At the GFN1-xTB (tight binding) level, Ga₃InP₃As (Amm2) shows a unit cell volume of 374.3 Å³, a number of formula units Z of 2 and a volume per atom of 23.39 Å³.
At the PET-OMAD-S+D3(BJ) (machine-learned potential) level, ZnSb2Se (R3m) shows a unit cell volume (hexagonal axes, 12 atoms) of 315.3 Å³.
According to r2SCAN, Ni₃₁FeMo₁₆ (Fmm2) has a conventional cell volume (Z = 4) of 2314 Å³ and a volume per atom of 12.05 Å³.
According to PBEsol, CoPt3CuNi3 (C2) (remark: doubtful: it relaxed to a cell whose proportions differ from the given one's by over 8%) has a cell volume (Z = 4) of 396.6 Å³.
According to PET-MAD-S 1.6 (machine-learned potential), PbGeSi₄ (Imm2) has a cell volume (Z = 2) of 283.9 Å³.
At the r2SCAN level, PdZr2S4 (C2/m) shows a cell volume V of 590.5 Å³ and a number of formula units Z of 4.
At the r2SCAN level, Na2LiAlF6 (Fm-3m) shows a unit cell volume of 420.8 Å³ and a number of formula units Z of 4.
At the PET-OMat-S (machine-learned potential) level, BiP (R3m) shows a conventional cell volume (hexagonal axes, Z = 3) of 157.6 Å³ and a volume per atom of 26.26 Å³.
At the PET-OMat-S+D3(BJ) (machine-learned potential) level, Nd2Hf2O7 (Fd-3m) shows a unit-cell volume (88 atoms) of 1209 Å³.
At the PBEsol level, CoWP (P-62m) shows a volume of the unit cell (9 atoms) of 107.1 Å³.
At the PET-OMat-S (machine-learned potential) level, Ge₃SeTe₂ (P3m1) shows a unit-cell volume of 160.9 Å³ and a number of formula units Z of 1.
According to PBEsol, hcp Y has a unit cell volume (2 atoms) of 62.55 Å³ and a volume per atom of 31.27 Å³.
According to LAK, YPtAu2 (P4/mmm) has a unit cell volume of 81.35 Å³, a number of formula units Z of 1 and a volume per atom of 20.34 Å³.
At the PBEsol level, ZrAu3 (P63/mmc) shows a volume of the unit cell of 143.9 Å³, a number of atoms in the cell of 8 and a volume per atom of 17.98 Å³.
At the r2SCAN level, Cu₂Sr₂TeO₆Br₂ (P2₁/c) shows a conventional cell volume (Z = 2) of 461.8 Å³.
According to PBEsol, ordered CaPbTe₁.₅S₀.₅ (I4/mmm) has a unit cell volume of 490.6 Å³ and a number of atoms in the cell of 16.
At the r2SCAN level, K₄Cm₂(CO₃)₃F₄ (C2) shows a cell volume of 654.3 Å³ and a number of atoms in the cell of 44.
According to r²SCAN+rVV10, Al₃Rh₈Mg₄Si (Pm-3m) has a cell volume (Z = 1) of 215.9 Å³.
At the r²SCAN+U level, monoclinic V₂MnO₆ shows a unit cell volume of 203.2 Å³ and a number of formula units Z of 2.
At the r2SCAN level, Y₄TeS₄ (P-1) shows a volume of the conventional unit cell of 232.5 Å³ and a number of atoms in the cell of 9.
At the r2SCAN level, ZnSrOS (Cmcm) shows a cell volume V of 281.3 Å³ and a number of atoms in the cell of 16.
According to SevenNet-l3i5 (machine-learned potential), InTaSe4 (P2/c) has a unit-cell volume (Z = 2) of 307.7 Å³.
According to r2SCAN, CaGeH (Cmcm) has a cell volume V (12 atoms) of 208.4 Å³ and a volume per atom of 17.37 Å³.
At the r2SCAN level, BaV2O6 (C222) shows a volume of the unit cell (54 atoms) of 852.1 Å³.